K₂AlF₅ in P4/mmm, no. 123 by DFT-HSE06 -> ion-clamped dielectric constant 1.78, refractive index 1.33, birefringence δ 0.022, normal-incidence reflectivity from ε_∞ 0.021, α_el 6.34 Å³ per formula unit
Pd₇SnSi₂ in I4/mmm, no. 139 by DFT-r2SCAN -> C11 238 GPa, C12 168 GPa, C13 120 GPa, C33 260 GPa, C44 48.9 GPa, C66 103 GPa
FeOBr in Pmmn, temperature: 300, grain: 20 by Boltzmann equation in PET-OMat, on a structure that the potential relaxed and DFT didn't (remark: without scattering by spins) -> mean lattice thermal conductivity κ_L at 300 K (BTE, machine learning potential) 7.92 W m-1 K-1, mean lattice contribution to the thermal conductivity at 300 K with all elements monoisotopic (Boltzmann equation, machine-learnt potential) 7.98 W m-1 K-1, average lattice thermal conductivity at 300 K for a grain size of 20 nm (BTE, machine-learning potential) 2.86 W m-1 K-1
MgCoAl₄ in Pmma, no. 51 by DFT-r2SCAN -> average Bader volume per Mg atom 6.8 Å³, average Bader volume per Co atom 33.5 Å³, average Bader volume per Al atom 14.0 Å³
AgSi₂P₃ in Imm2, no. 44 by DFT-HSE06 -> calculated minimum vertical band gap 0.381 eV
BaMoSbO₆ in P312, no. 149, T = 600 K by r²SCAN+U -> cutoff frequency for 50% of the phonon heat transport in 100 nm grains 59 cm-1, cutoff frequency for 90% of the phonon heat transport in 100 nm grains 283 cm-1
C14 WBe₂ in P6₃/mmc, no. 194 by DFT-r2SCAN -> incompressibility 228 GPa
Ca₃BiO₃Cl₃ in Pnma, no. 62 by DFT-r2SCAN -> C44 12.9 GPa, C55 9.2 GPa, C66 20.5 GPa
WSi in P4/nmm, no. 129 by PBEsol+SOC -> temperature coefficient of resistance (TCR) at 300 K 0.39 % per K, volume resistivity at 77 K 2.0 μΩ-cm, 8 nm wire resistivity at 300 K along the best of three axes 44 μΩ-cm, electronic mean free path λ at T = 300 K weighted by contribution to the current 17 nm, τ_Drude (300 K) 30 fs, Wiedemann–Franz electronic thermal conductivity at 300 K 43 W m-1 K-1
ScPaV₂O₈ in I4̄, no. 82 by DFT-HSE06 -> max. abs. magnetic moment per V atom (within atomic spheres) 0.74 μB
AgCu₄In in F4̄3m, no. 216, Cu_Ag× defect, relative to the pure elements, supercell of 24 atoms by r²SCAN+D3(BJ) -> ΔE_f 0.35 eV
HgSnF₆ in R3̄, no. 148 by r²SCAN+SOC -> VB spin splitting 0.00 meV, spin-splitting coefficient α_VB 0.00 eV Å, energy separation of the spin-split conduction bands 0.00 meV, SOC-induced spin-splitting parameter α (conduction band) 0.00 eV Å